First-principles data

With r2SCAN+rVV10, we obtain for Rb2TlGe2Cl7 [C2/m, monoclinic] a volume of 29.9 Å³/atom.
Calculations on Tl3Y2SbSe6 [C2/m, monoclinic] with r2SCAN+rVV10 yield a Tl 6s PDOS per atom integrated over occupied states of 1.9, an occupied Tl 6s band center relative to the valence band maximum of -4.91 eV, a Tl 6p PDOS per atom integrated over occupied states of 1.0, an Y 4d PDOS per atom integrated over occupied states of 1.8, a Sb 5s PDOS per atom integrated over occupied states of 1.9 and an occupied Sb 5s band center relative to the valence band maximum of -8.42 eV.
Calculations on YRhTiO5 [P21, monoclinic] with r2SCAN yield a calculated bandgap energy of 0.67 eV.
Calculations on TlCoUS3 [Cmcm] with r2SCAN yield an average vibrational frequency of the thallium atoms of 34 1/cm, an average vibrational frequency of the cobalt atoms of 158 1/cm, an average vibrational frequency of the uranium atoms of 100 1/cm and an average vibrational frequency of the sulfur atoms of 227 1/cm.
Calculations on the (001) surface of La2Th [I4/mmm] with r2SCAN+rVV10 yield a surface formation energy of 0.76 J/m².
With r2SCAN+rVV10, we obtain for TiTeF8 [P21/m] a calculated density of 3.47 g/cm^3, a signed distance to the hull of all other phases (positive above) of 34 meV per atom and a cohesive energy per atom of 4.38 eV/atom.
Calculations on YPt8P2 [C2/m, monoclinic] with r2SCAN yield a B0 of 197 GPa.
With r2SCAN, we obtain for Ti5MoZn2 [I4/mmm, tetragonal] a Ti 3d PDOS per atom integrated over occupied states of 3.0, a normalized first moment of the occupied Ti 3d projected density of states about EF of -1.33 eV, a Mo 4d PDOS per atom integrated over occupied states of 5.6, a normalized first moment of the occupied Mo 4d projected density of states about EF of -1.70 eV, a Zn 3d PDOS per atom integrated over occupied states of 9.9 and a normalized first moment of the occupied Zn 3d projected density of states about EF of -7.14 eV.
With r2SCAN shifted to the HSE06 gap, we obtain for RbGe2N3 [Cmc21, orthorhombic] a threshold energy for direct absorption of 1 per micrometer of 3.33 eV, a calculated energy difference ΔE (absorption onset minus band gap) of 0.58 eV, a threshold energy for direct absorption of 10 per micrometer of 4.45 eV, an α at 589 nm (direct transitions only) of 0.00 per μm and an ideal PCE at 0.5 μm absorber thickness (direct transitions only) of 2.7 %.
With r2SCAN+rVV10 shifted to the HSE06 gap, we obtain for KGdGeSe4 [P21, monoclinic] a calculated energy difference ΔE (absorption onset minus band gap) of 0.19 eV, a threshold energy for direct absorption of 10 per micrometer of 3.14 eV, an α at 589 nm (direct transitions only) of 0.00 per μm and an ideal PCE at 0.5 μm absorber thickness (direct transitions only) of 8.4 %.
With r2SCAN, we obtain for K2Ni12As7 [P-6] an unscreened plasma energy of the conduction electrons of 2.50 eV, a lowest bare plasma energy over all polarisations of 1.58 eV, an energy of the lowest-lying plasmon of 16.67 eV, a localised surface plasmon Q factor (−ε1/ε2) for 633 nm light of 0.35, a percentage of solar radiation absorbed by an opaque slab of 41 % and a luminous transmittance of a 10 nm thick film of 32 %.
Calculations on Sr2GeS4 [Ama2, orthorhombic] with r2SCAN+rVV10 yield an electric field gradient (EFG) Vzz at germanium nuclei of 1.57 ×10²¹ V/m², an asymmetry parameter of the electric field gradient at Ge of 0.49, a Ge quadrupolar coupling constant CQ (absolute value) of 7.44 MHz and a highest nuclear quadrupole resonance frequency of germanium of 1.22 MHz.
Calculations on V4Mn3Fe [Im-3m, cubic] with r2SCAN yield a calculated density of 6.63 g/cm^3, a signed distance to the hull of all other phases (positive above) of 4 meV per atom, a cohesive energy per atom of 4.32 eV/atom and a DOS at the Fermi level of 0.56 per eV per atom.
With LDA, we obtain for IrCo2AlGa2 [I4mm, tetragonal] a density of electronic states g(E) within roughly 0.4 eV on either side of the Fermi level of 0.471 states/eV per atom, a spin polarisation of the electronic states near the Fermi level of 2.92 % and a highest spin moment of any atom of 0.111 μ_B.
Calculations on the La4InTe3(100) surface [Pm-3m, cubic] with RPBE yield a DFT (RPBE) adsorption energy for N* of -0.44 eV.
Calculations on YAsTe [Pnma, orthorhombic] with r2SCAN + SOC (remark: The undoped crystal's own electrons and holes change the coefficient by 10 μV/K or more up to 10²¹ per cm³ at 300 K, up to 10²¹ at 600 K and up to 10²¹ at 900 K, and the second set's often at heavier doping and lower temperature too. Those values, of which some even have their sign reversed, hang on the overlap, and on giving electrons and holes the same relaxation time. r2SCAN can close a real gap. HSE06 gives these bands no gap) yield a relaxation-time-normalized electrical conductivity of the undoped crystal at 300 K of 64 ×10¹⁸ per Ω m s, a relaxation-time-normalized electrical conductivity of the undoped crystal at 600 K of 71 ×10¹⁸ per Ω m s and a relaxation-time-normalized electrical conductivity of the undoped crystal at 900 K of 80 ×10¹⁸ per Ω m s.
Calculations on clinopyroxene CaMnSi2O6 with r2SCAN+U yield a Ca a-axis RMS displacement at 298 K of 0.109 Å, a root mean square displacement (RMSD) of Ca along the crystallographic b axis at 298 K of 0.081 Å, an rms vibrational amplitude of calcium in the c direction at 298 K of 0.090 Å, a Mn a-axis RMS displacement at 298 K of 0.080 Å, a root mean square displacement (RMSD) of Mn along the crystallographic b axis at 298 K of 0.077 Å and an rms vibrational amplitude of manganese in the c direction at 298 K of 0.075 Å.
Calculations on the MnP-type nickel monosilicide(012) surface [Pnma, orthorhombic] (NM calculation) with r2SCAN yield a surface formation energy of 1.81 J/m².
Calculations on the H_{i} defect in chalcopyrite In0.5Ga0.5P (in the growth regime where the defect forms most readily) with r2SCAN with HSE06 band edges yield a defect formation enthalpy with the Fermi energy at midgap of 1.91 eV.
Calculations on oxygen vacancy (V_{O}) diffusion in ordered Ga1.5Al0.5O3 [R-3, rhombohedral] (ion charge: -2, path: the easiest that leads in all three directions) with r2SCAN on a learned potential's paths yield a migration energy for three-dimensional diffusion of 1.68 eV.
Calculations on Ta7Nb5 [Cmmm, orthorhombic] with r2SCAN yield a DOS at the Fermi level (SOC included) of 1.34 per eV per atom and a cohesive energy including spin-orbit coupling of 7.03 eV/atom.
With r2SCAN, we obtain for PbSiN2 [I-42d] a volume of 13.6 Å³/atom.
With r2SCAN, we obtain for Ge(SeO3)2 [P21/c, monoclinic] (calculated at 300 K) a 50% quantile of the κL-weighted phonon frequency distribution for a 100 nm grain size of 73 1/cm and a 90% quantile of the κL-weighted phonon frequency distribution for a 100 nm grain size of 184 1/cm.
With r2SCAN, we obtain for ordered In0.25Ga0.75N [Cm, monoclinic] a hole polaron coupling constant α of 1.0 and an electron Fröhlich coupling constant of 0.35.